{"compound": "amorphous Al75Si25 oxynitride with 50% N", "method": "r2SCAN+rVV10", "remark": "a learned potential made the glass; this method failed its lab check; its conductivities tend to be low", "Allen-Feldman thermal conductivity at 100 K [W/(m K)]": 0.540, "Allen-Feldman thermal conductivity at 150 K [W/(m K)]": 0.873, "Allen-Feldman thermal conductivity at 200 K [W/(m K)]": 1.13, "Allen-Feldman thermal conductivity at 250 K [W/(m K)]": 1.32, "Allen-Feldman thermal conductivity at 400 K [W/(m K)]": 1.64, "Allen-Feldman thermal conductivity at 500 K [W/(m K)]": 1.74}
{"compound": "Sc-Ga-Al compound ScGaAl", "space_group": "Immm, #71", "method": "r²SCAN", "ω_p [eV]": 4.25, "rms Fermi velocity ⟨v_F²⟩^(1/2) [×10⁵ m/s]": 6.02, "ρ_0 × λ [×10⁻¹⁶ Ω m²]": 18.0, "lowest plasma frequency ω_p [eV]": 3.24, "largest principal value of ω_p [eV]": 5.23, "ρλ product along the best axis [×10⁻¹⁶ Ω m²]": 13.1}
{"compound": "langasite-type La3Zn3Ge2SbO14", "method": "HSE06", "calculated band gap [eV]": 4.77}
{"compound": "Ba-Cu-Ga compound BaCu3Ga", "space_group": "Imma, #74", "method": "r²SCAN", "R(450 nm) [%]": 51, "R(550 nm) [%]": 56, "R(633 nm) [%]": 58, "R(650 nm) [%]": 59}
{"compound": "Tm2MoO6 (thulium molybdenum oxide)", "space_group": "C2/c, #15", "method": "HSE06", "κ_L along the highest-κ_L direction (BTE, HSE06, 300 K) [W/(m K)]": 3.02}
{"compound": "Zr-Ru-Al compound ZrRu4Al3", "space_group": "P4/mmm, #123", "method": "r²SCAN", "energy of the highest-frequency phonon mode [meV]": 44}
{"compound": "P63/mmc BN(0001) on R-3m Ca2PI(10-14), fit 2", "method": "r2SCAN+rVV10 with HSE06 band edges", "valence band offset (BN relative to Ca2PI) [eV]": -2.53, "conduction band offset (BN relative to Ca2PI) [eV]": 0.664}
{"compound": "CaVSb3 (calcium vanadium antimonide)", "space_group": "Pbcm, #57", "method": "r2SCAN+rVV10", "electric field gradient V_zz at Ca [×10²¹ V/m²]": -0.66, "EFG asymmetry parameter η at the Ca site": 0.06, "Ca quadrupolar coupling constant C_Q (absolute value) [MHz]": 0.654, "highest zero-field quadrupole resonance frequency of the Ca nuclei [MHz]": 0.140, "electric field gradient V_zz at V [×10²¹ V/m²]": 1.22, "EFG asymmetry parameter η at the V site": 0.08}
{"compound": "Ca2Pt2Al3Sn", "space_group": "Cm", "method": "r²SCAN", "electric field gradient V_zz at Sn [×10²¹ V/m²]": 9.79, "EFG asymmetry parameter η at the Sn site": 0.12}
{"compound": "orthorhombic potassium tetrathioantimonate", "system": "holes", "method": "HSE06 with spin–orbit coupling", "Seebeck coefficient (1e+18 cm⁻³ doping, 300 K) [uV/K]": 609, "Seebeck coefficient (1e+19 cm⁻³ doping, 300 K) [uV/K]": 413, "Seebeck coefficient (1e+20 cm⁻³ doping, 300 K) [uV/K]": 233, "Seebeck coefficient (1e+21 cm⁻³ doping, 300 K) [uV/K]": 96}
{"compound": "tungsten digermanide (WGe2)", "space_group": "I4/mmm, #139", "method": "r²SCAN", "Fermi-level density of states [per eV per atom]": 0.19}
{"compound": "TiW", "space_group": "Cmmm", "method": "r²SCAN", "E_form [eV/atom]": 0.01}